Simulation summary

PBE0 predicts that W on In's site next to a vacancy of In in InGaZnO4 (space group P2/m) (an ordered alloy) has a pair binding energy (W(In) (q = +2) + v(In) (q = -3) -> (W(In)–v(In)) (q = -1), energy cost of separating the pair) of 2.85 eV.
HSE06 gives the zirconium–lanthanum complex (Zr(Hf)–La(Hf)) in ferroelectric orthorhombic hafnia a pair binding energy (EF at midgap, energy cost of separating the pair) of 0.01 eV and a pair binding energy (neutral defects, energy cost of separating the pair) of 0.01 eV.
HSE06 gives the phosphorus–fluorine complex (P(Si)–F(O)) in ZrSiO₄ (zirconium orthosilicate) (space group I4₁/amd) (remark: some electrons of F_O–P_Si(-4) may be the host's own; the host may rearrange around F_O(-1); some electrons of P_Si(-3) may be the host's own) a pair binding energy (F(O) (q = -1) + P(Si) (q = -3) -> (F(O)–P(Si)) (q = -4), energy cost of separating the pair) of 1.66 eV.
HSE06 predicts that N on O's site next to Si on Zr's site in monoclinic ZrO2 (space group P21/c) has a pair binding energy (N(O) (q = +2) + Si(Zr) (q = 0) -> (N(O)–Si(Zr)) (q = +2), energy cost of separating the pair) of 1.76 eV and a pair binding energy (N(O) (q = -1) + Si(Zr) (q = 0) -> (N(O)–Si(Zr)) (q = -1), energy cost of separating the pair) of 0.43 eV.